| Formula | Space group | Method | Result |
|---|---|---|---|
| MnCuF₆ | P1̄, triclinic | PBE | unit cell volume (16 atoms) 200.5 Å³; volume per atom 12.53 Å³ |
| Zr₄C₃N | R3̄m, rhombohedral | PET-OMAD-S (machine-learned potential) | unit-cell volume (hexagonal axes) 299.8 Å³; number of atoms in the cell 24 |
| 1:2 ordered perovskite Ta₂NiSr₃O₉ | - | r2SCAN+U | cell volume V 191.7 Å³; number of atoms in the cell 15 |
| CuS | C2/m | PBE | volume of the conventional unit cell 129.4 Å³; number of formula units Z 4 |